formula, symmetry, functional, result
WAg2Cu, I4/mmm, PBEsol, volume of the conventional unit cell 120.2 Å³; number of formula units Z 2
LaZnGe, P6_3/mmc, HSE06, cell volume 139.5 Å³; number of formula units Z 2
Sc3B5O12, Pmna, r2SCAN, cell volume 673.6 Å³; number of atoms in the cell 80
Mg5Pd5Sb, R3m, r2SCAN+rVV10, "volume of the unit cell (hexagonal axes, Z = 3) 547.1 Å³"
WMoCSi, Pmm2, MS0, unit cell volume 51.23 Å³; number of formula units Z 1; volume per atom 12.81 Å³
MgCd2STe2, Immm, r2SCAN, cell volume V 300.2 Å³; number of formula units Z 2
TaGe2, I4/mmm, PET-OMAD-S (machine-learned potential), unit cell volume (Z = 2) 95.54 Å³
BiInTeS2, Pm, SCAN+rVV10, conventional cell volume 269.6 Å³; number of atoms in the cell 10; volume per atom 26.96 Å³
LiMg3Mn2Te6, P1, r2SCAN, unit cell volume (Z = 1) 389.9 Å³
Cd3Zn3S4Te2, P3m1, r2SCAN, cell volume 304.6 Å³; number of atoms in the cell 12; volume per atom 25.39 Å³
In2NP, R3m, MACE-MPA-0 (machine-learned potential), cell volume V (hexagonal axes) 247.7 Å³; number of atoms in the cell 12
Nb4HgC2As, P-6m2, PET-OMAD-S (machine-learned potential), cell volume 117.5 Å³; number of atoms in the cell 8; volume per atom 14.69 Å³